Task: estimate the DFT (PBEsol) result for Ga2AlP3 [I-4m2, No. 119].
Answer: average volume per atom 20.2 A^3/atom